Computed values

## BaZnCl$_{2}$F$_{2}$ [Cmc2$_{1}$, No. 36]
HSE06, on the structure from r2SCAN, of the electrons alone, at long wavelengths results
birefringence at the HSE06 level: 0.056
HSE06 refractive index: 1.682

## SnGeS$_{2}$ [P2$_{1}$, No. 4]
HSE06, on the structure from r2SCAN+rVV10, of the electrons alone, at long wavelengths results
birefringence at the HSE06 level: 0.091
HSE06 refractive index: 2.993